Crystal, Symmetry, Theory, Remark, Result
VRb2Cl3F, "Immm, no. 71", r²SCAN, not the ground state, magnetic moment 3.00 μB/formula unit
FeCdF4, "I41md, no. 109", r2SCAN+U, -, magnetic moment 0.00 μB/formula unit
Ge2O3F2, "C2/c, no. 15", r²SCAN, -, magnetic moment per formula unit 0.00 μB
UPt4Au, F-43m, PBEsol+SOC, other calculations of this phase find no net moment, total magnetic moment per formula unit 0.91 μB
Ni2YF7, "P21, no. 4", r2SCAN+U, -, net magnetic moment 0.00 μB/formula unit
Ru4CaSrAs4, "P4/mmm, no. 123", r²SCAN, -, magnetic moment 0.00 μB/formula unit
GeSi11C12, "P31m, no. 157", r²SCAN, -, net moment 0.00 μB per formula unit
NiCaSr3, "P21/m, no. 11", r²SCAN, -, total magnetic moment per formula unit 0.00 μB
NiErP, "P63/mmc, no. 194", r²SCAN, 4f moments left out, net moment per formula unit 0.00 μB
HgCuSeCl, "Pbam, no. 55", GGA-PBE, -, magnetic moment per formula unit 0.00 μB
Sc3CaO4, "Pm-3m, no. 221", r²SCAN, -, magnetic moment 0.00 μB per formula unit
TiLi2O3, "Immm, no. 71", r²SCAN, -, total spin moment per formula unit 0.00 μB